Simulation summary

At the r²SCAN+rVV10 level, BeCs2K2P2 in R-3m shows a net magnetic moment per formula unit of 0.00 μB.
According to r²SCAN+U, CaMoO3 in P21/c has a total magnetic moment of 0.00 μB per formula unit.
According to r2SCAN, InN6Re3 in R32 has a magnetic moment of 0.00 μB per formula unit.
At the r²SCAN+rVV10 level, K2TeSe3 in P21/c shows a total magnetic moment per formula unit of 0.00 μB.